Simulation summary

| crystal | symmetry | system | method | remark | result |
|---|---|---|---|---|---|
| CaScAlSiO₆ | C2, monoclinic | mobile holes (h⁺) | HSE06 + spin-orbit coupling | The holes are so heavy that they may hop rather than move in bands, which the calculation assumes | maximum PF/τ at 300 K 5.6 ×10¹⁰ W/(m K² s); maximum PF/τ at 600 K 5.4 ×10¹⁰ W/(m K² s); maximum PF/τ at 900 K 5.2 ×10¹⁰ W/(m K² s) |
| ZnGa₂SiAs₄ | I-42m, tetragonal | mobile holes (h⁺) | HSE06 + spin-orbit coupling | - | maximum PF/τ at 300 K 8.1 ×10¹⁰ W/(m K² s); maximum PF/τ at 600 K 30 ×10¹⁰ W/(m K² s); maximum PF/τ at 900 K 59 ×10¹⁰ W/(m K² s) |
| CuPt-ordered GaAs₀.₅P₀.₅ | - | mobile holes (h⁺) | HSE06 + spin-orbit coupling | - | maximum power factor divided by relaxation time at 300 K with a Seebeck coefficient magnitude of at least 100 μV/K 6.1 ×10¹⁰ W/(m K² s); maximum power factor divided by relaxation time at 600 K with a Seebeck coefficient magnitude of at least 100 μV/K 27 ×10¹⁰ W/(m K² s) |
| LuPdAs | P-62m, hexagonal | n-type conduction | HSE06 + spin-orbit coupling | - | maximum PF/τ at 300 K 3.7 ×10¹⁰ W/(m K² s); maximum PF/τ at 600 K 12 ×10¹⁰ W/(m K² s); maximum PF/τ at 900 K 17 ×10¹⁰ W/(m K² s) |